DFT results

Compound & Space group & Case & Functional & Remark & Result \\
\hline
double perovskite Ba2ScTaO6 & Fm-3m & Ba vacancy & r²SCAN with HSE06 band edges & further charges may be stable & (2+/-) charge transition level above the VBM 0.20 eV; (2+/-) charge transition level below the CBM 4.46 eV; (-/2-) charge transition level above the VBM 0.57 eV; (-/2-) charge transition level below the CBM 4.09 eV \\
monoclinic ZrO$_{2}$ & - & Ge$_\text{Zr}$–Sr$_\text{Zr}$ pair & r2SCAN meta-GGA & the host may rearrange around Ge_Zr–Sr_Zr(+1); a lower state of Ge_Zr–Sr_Zr(+1) may be missing; the host may rearrange around Ge_Zr–Sr_Zr(0) & (+/0) charge transition level above the VBM -0.05 eV \\